Compound; Space group; System; Theory; Remark; Absolute Seebeck coefficient S(T = 600 K) at doping level N = 1e+18 cm⁻³ [uV/K]; Absolute Seebeck coefficient S(T = 600 K) at doping level N = 1e+19 cm⁻³ [uV/K]; Absolute Seebeck coefficient S(T = 600 K) at doping level N = 1e+20 cm⁻³ [uV/K]; Absolute Seebeck coefficient S(T = 600 K) at doping level N = 1e+21 cm⁻³ [uV/K]
LiInRh4O8; F-43m; holes; r2SCAN with spin–orbit coupling; The undoped crystal's own electrons and holes change the coefficient by 10 μV/K or more up to 10¹⁸ per cm³ at 600 K and up to 10²⁰ at 900 K, and the second set's often at heavier doping and lower temperature too. Those values, of which some even have their sign reversed, hang on the gap, and on giving electrons and holes the same relaxation time. r2SCAN usually makes a gap too narrow. HSE06 gives these bands a gap of 2.36 eV; 794; 660; 463; 267
orthorhombic BaSi2; Pnma; electrons; r2SCAN with spin–orbit coupling; The undoped crystal's own electrons and holes change the coefficient by 10 μV/K or more up to 10¹⁸ per cm³ at 900 K, and the second set's often at heavier doping and lower temperature too. Those values hang on the gap, and on giving electrons and holes the same relaxation time. r2SCAN usually makes a gap too narrow. HSE06 gives these bands a gap of 1.28 eV; -678; -481; -292; -131